Calculated properties

Crystal & Space group & Case & Method & Remark & Result & experiment \\
\hline
zinc-blende InP & F-43m & Ni on In's site & r2SCAN+rVV10 with HSE06 band edges & - & acceptor ionization energy (0/-) 0.55 eV; (0/-) defect level below the bottom of the conduction band 0.86 eV & InP (F-43m): defect level above the valence band = 0.48 eV (for Ni, first acceptor, isolated substitutional, DLTS), defect level above the valence band = 0.48 eV (for Ni, first acceptor, substitutional, DLTS) \\
hafnium zirconium oxide (HfZrO4) & Pc, monoclinic & Ga–Sr complex (Ga_Hf–Sr_Hf), chemically ordered alloy & PBE0 & the host may rearrange around Ga_Hf–Sr_Hf(-1) & (-/3-) defect level above the top of the valence band 2.20 eV & - \\
copper magnesium oxide (Cu2MgO4) & I4_1/a, tetragonal & antisite Mg on the Cu sublattice & r2SCAN with HSE06 band edges & - & (+/-) defect level above the top of the valence band 1.15 eV; (+/-) defect level below the bottom of the conduction band 0.97 eV & - \\
alpha-quartz SiO2 & - & Al replacing Si & DD-RSH-CAM & further charges may be stable & (2+/0) defect level above the top of the valence band 1.61 eV; (2+/0) defect level below the bottom of the conduction band 9.33 eV; acceptor ionization energy (0/-) 3.59 eV; (0/-) defect level below the bottom of the conduction band 7.36 eV & - \\
diamond cubic Si & Fd-3m & Pt on Si's site next to Sb on Si's site & r2SCAN & - & (+/0) defect level above the top of the valence band 0.41 eV; acceptor ionization energy (0/-) 0.69 eV & - \\
potassium silver sulfide (KAg5S3) & P-62c, hexagonal & Ba replacing K, 2a site at (0, 0, 0) & HSE06 & - & (+/0) defect level above the top of the valence band 1.18 eV; donor ionization energy (+/0) 0.03 eV & - \\
3C-SiC & F-43m & B on Si's site next to a vacancy of Si & r2SCAN & B_Si–v_Si(+1) can rearrange into a lower defect; B_Si–v_Si(0) can rearrange into a lower defect; B_Si–v_Si can rearrange into a lower defect; at or just beyond a band edge in HSE06 & (+/0) defect level above the top of the valence band -0.16 eV & - \\
zinc tin oxide (Zn2SnO4) & Cmmm, orthorhombic & N replacing O, 4g site at (0.25, 0, 0) & r2SCAN with HSE06 band edges & further charges may be stable & acceptor ionization energy (0/-) 1.06 eV; (0/-) defect level below the bottom of the conduction band 1.43 eV & - \\
C-type Y2O3 & - & F–N complex (F_O–N_O) & r2SCAN & F_O–N_O(+5) may not be converged & (5+/3+) defect level above the top of the valence band 0.12 eV & - \\
tetragonal rutile SnO2 & - & F replacing O & r2SCAN with HSE06 band edges & further charges may be stable & (+/0) defect level above the top of the valence band 2.82 eV; donor ionization energy (+/0) 0.03 eV & - \\
titanium iron ruthenium silicide (TiFeRuSi) & F-43m, cubic & B replacing Si & HSE06 & - & acceptor ionization energy (0/-) 0.00 eV; (0/-) defect level below the bottom of the conduction band 1.37 eV & - \\
Ga40O60 glass & - & Cl replacing O, site-averaged & r2SCAN & the same calculation in HSE06 failed its lab check; a learned potential made the glass & (+/-) defect level above the top of the valence band 2.99 eV & - \\
scandium gallium oxide (Sc3GaO6) & R-3, rhombohedral & missing O atom, 18f (0.03, 0.21, 0.4) & DD-RSH-CAM & - & (2+/+) defect level above the top of the valence band 4.39 eV; (2+/+) defect level below the bottom of the conduction band 3.43 eV; (+/0) defect level above the top of the valence band 4.75 eV; donor ionization energy (+/0) 3.07 eV & - \\
zinc-blende GaAs & - & Mo replacing Ga & DD-RSH-CAM & - & (+/0) defect level above the top of the valence band 0.85 eV; donor ionization energy (+/0) 0.68 eV; acceptor ionization energy (0/-) 1.46 eV; (0/-) defect level below the bottom of the conduction band 0.07 eV & GaAs (F-43m): defect level below the conduction band = 0.806 eV (for Mo, acceptor, substitutional, Ga site uncertain, luminescence) \\
yttrium carbide (Y4C7) & P2_1/c, monoclinic & Al replacing C, Wyckoff position 4e at (0.3, 0.65, 0.24) & HSE06 & - & acceptor ionization energy (0/-) 0.21 eV; (0/-) defect level below the bottom of the conduction band 0.97 eV & - \\
tungsten oxide (WO3) & Pbcn, orthorhombic & interstitial Cu atom & r2SCAN with HSE06 band edges & further charges may be stable & (3+/2+) defect level above the top of the valence band 0.76 eV; (3+/2+) defect level below the bottom of the conduction band 2.12 eV; (2+/+) defect level above the top of the valence band 2.32 eV; (+/0) defect level above the top of the valence band 2.88 eV; donor ionization energy (+/0) 0.00 eV & - \\
Cd3SeS2 & Fdd2 & In on Cd's site, site 16b at 0.01 0.08 0.5 & HSE06 & - & (+/0) defect level above the top of the valence band 1.87 eV; donor ionization energy (+/0) 0.02 eV & - \\
Ca7NbSi4O17F & Pc, monoclinic & interstitial H atom & HSE06 & - & (+/-) defect level above the top of the valence band 4.07 eV; (+/-) defect level below the bottom of the conduction band 1.51 eV & - \\
Ag2Ga2TeS3 & C2, monoclinic & missing Te atom & HSE06 & - & (2+/0) defect level above the top of the valence band 0.99 eV; (2+/0) defect level below the bottom of the conduction band 0.92 eV; acceptor ionization energy (0/-) 1.25 eV; (0/-) defect level below the bottom of the conduction band 0.67 eV; (-/2-) defect level above the top of the valence band 1.67 eV; (-/2-) defect level below the bottom of the conduction band 0.25 eV & - \\
zinc tin oxide (ZnSn2O5) & Cmcm, orthorhombic & Er replacing Zn & HSE06 & 4f levels left out & (+/0) defect level above the top of the valence band 2.72 eV; donor ionization energy (+/0) 0.02 eV & - \\
yttrium selenide (Y2Se3) & Fddd, orthorhombic & interstitial Li atom & r2SCAN+rVV10 with HSE06 band edges & - & (+/0) defect level above the top of the valence band 2.05 eV; donor ionization energy (+/0) 0.03 eV & - \\
hafnium rhodium iridium arsenide (Hf2RhIrAs2) & Pm, monoclinic & missing Rh atom, 1a site at (0.19, 0, 0.56) & HSE06 & - & (+/0) defect level above the top of the valence band 0.56 eV; donor ionization energy (+/0) 0.00 eV & - \\
Sn2O3 & R-3 & O vacancy & DD-RSH-CAM & further charges may be stable & (2-/3-) defect level above the top of the valence band 3.75 eV; (2-/3-) defect level below the bottom of the conduction band 0.14 eV & - \\
La40O60 glass & - & Sr replacing La, site-averaged & r2SCAN & the same calculation in HSE06 failed its lab check; a learned potential made the glass & acceptor ionization energy (0/-) 0.10 eV & - \\
bismuth indium selenide (Bi3InSe6) & R3m, rhombohedral & missing Bi atom, 3a site at (0, 0, 0) & r2SCAN+rVV10 with HSE06 band edges & - & (+/3-) defect level above the top of the valence band 0.34 eV; (+/3-) defect level below the bottom of the conduction band 0.63 eV & - \\
RhSbS3 & Pnma, orthorhombic & N replacing S, 4c site (0.3, 0.25, 0.21) & r2SCAN with HSE06 band edges & - & acceptor ionization energy (0/-) 0.30 eV; (0/-) defect level below the bottom of the conduction band 0.94 eV & - \\
LiNbO3-type ZnTiO3 & - & F replacing O & HSE06 & further charges may be stable & (+/0) defect level above the top of the valence band 3.65 eV; donor ionization energy (+/0) 0.92 eV & - \\
magnesium mercury selenide (MgHg2Se3) & Imm2, orthorhombic & Nd replacing Hg & r2SCAN+rVV10 with HSE06 band edges & 4f levels left out & (+/0) defect level above the top of the valence band 0.96 eV; donor ionization energy (+/0) 0.01 eV & - \\
CuInSeS & Cc, monoclinic & antisite In on the Cu sublattice & r2SCAN with HSE06 band edges & - & (2+/+) defect level above the top of the valence band 0.96 eV; (2+/+) defect level below the bottom of the conduction band 0.04 eV; (+/0) defect level above the top of the valence band 0.99 eV; donor ionization energy (+/0) 0.01 eV & - \\
Zn3TeS2 & Cc, monoclinic & Al replacing Zn, 4a site at (0, 0.08, 0) & HSE06 & - & (+/0) defect level above the top of the valence band 2.55 eV; donor ionization energy (+/0) 0.03 eV & - \\
Mg2GeS4 & Pnma & Ge vacancy & r2SCAN with HSE06 band edges & further charges may be stable & (2+/+) defect level above the top of the valence band 1.38 eV; (2+/+) defect level below the bottom of the conduction band 2.11 eV; (+/0) defect level above the top of the valence band 1.64 eV; donor ionization energy (+/0) 1.86 eV; (3-/4-) defect level above the top of the valence band 3.07 eV; (3-/4-) defect level below the bottom of the conduction band 0.43 eV & - \\
InPS4 & I-4 & Sn on In's site & HSE06 & further charges may be stable & (+/-) defect level above the top of the valence band 1.88 eV; (+/-) defect level below the bottom of the conduction band 1.62 eV & - \\